Simulation summary

Na2FeInO4 (space group Pmm2) / r2SCAN / magnetic moment per atom: 0.0 μ_B/atom
InHg2AgTe4 (space group I-42m, No. 121) / HSEsol / magnetic moment per atom: 0.0 μ_B/atom
arsenic trioxide (space group Pnn2, No. 34) / r2SCAN / magnetic moment per atom: 0.0 μ_B/atom
NbRuNa2O6 (space group R-3, No. 148) / r2SCAN / magnetic moment per atom: 0.3 μ_B/atom
CuBa2PO (space group P63/mmc, No. 194) / r2SCAN / magnetic moment per atom: 0.0 μ_B/atom
AuCoSb2 (space group P-3m1, No. 164) / r2SCAN (remark: the magnetic order is undecided) / magnetic moment per atom: 0.2 μ_B/atom
LiMgAgSn (space group F-43m) / PBEsol / magnetic moment per atom: 0.0 μ_B/atom
Ni8Mn5Ge3 (space group Pm-3m, No. 221) / r2SCAN+rVV10 (remark: the magnetic order is undecided) / magnetic moment per atom: 1.4 μ_B/atom
BiCsSe2 (space group R-3m, No. 166) / r2SCAN / magnetic moment per atom: 0.0 μ_B/atom
Sn4Rh (space group Ccce, No. 68) / r2SCAN / magnetic moment per atom: 0.0 μ_B/atom
hafnium disulfide (space group R-3m, No. 166) / r2SCAN+D4 / magnetic moment per atom: 0.0 μ_B/atom
Pb3FeAs8O24 (space group P-31m) / r2SCAN+U+rVV10 (remark: the magnetic order is undecided) / magnetic moment per atom: 0.1 μ_B/atom
lithium scandate (space group R-3m, No. 166) / r2SCAN / magnetic moment per atom: 0.0 μ_B/atom
Ti2CaBaO6 (space group I4mm, No. 107) / r2SCAN / magnetic moment per atom: 0.0 μ_B/atom
Cr5O8 (space group C2, No. 5) / r2SCAN+U (remark: the magnetic order is undecided) / magnetic moment per atom: 0.0 μ_B/atom
HgBaTe (space group F-43m, No. 216) / PBE / magnetic moment per atom: 0.0 μ_B/atom
VBiPbO5 (space group C2/m, No. 12) / r2SCAN / magnetic moment per atom: 0.0 μ_B/atom
CrBeZn2N4 (space group I-4, No. 82) / r2SCAN / magnetic moment per atom: 0.0 μ_B/atom
ThMn12-type Co12Y / r2SCAN / magnetic moment per atom: 1.6 μ_B/atom
InCsCl3 (space group R-3, No. 148) / r2SCAN+rVV10 / magnetic moment per atom: 0.0 μ_B/atom
Eu3(OH)F5 (space group Cm) / r2SCAN (remark: the magnetic order is undecided) / magnetic moment per atom: 2.1 μ_B/atom
La3Ga (space group Pm-3m) / r2SCAN / magnetic moment per atom: 0.0 μ_B/atom
calcium hafnate (space group Cmcm, No. 63) / PBE / magnetic moment per atom: 0.0 μ_B/atom
CoCsCl4 (space group P21/c, No. 14) / r2SCAN+rVV10 / magnetic moment per atom: 0.0 μ_B/atom
Cs2Po (space group P-62m, No. 189) / r2SCAN+rVV10 / magnetic moment per atom: 0.0 μ_B/atom
MoCrKF7 (space group P21/m, No. 11) / PBE / magnetic moment per atom: 0.0 μ_B/atom
PbCaNa2O4 (space group P2/c, No. 13) / r2SCAN / magnetic moment per atom: 0.0 μ_B/atom
Bi4BrCl3 (space group Cm, No. 8) / r2SCAN+rVV10 / magnetic moment per atom: 0.0 μ_B/atom
NaScMo2O8 (space group P-3m1) / r2SCAN / magnetic moment per atom: 0.0 μ_B/atom
BaLaCuFeO5 (space group Pmmm) / r2SCAN+U / magnetic moment per atom: 0.0 μ_B/atom
monoclinic arsenic telluride / optB86b-vdW / magnetic moment per atom: 0.0 μ_B/atom
Na2AgVSe4 (space group Pc) / r2SCAN+rVV10 / magnetic moment per atom: 0.0 μ_B/atom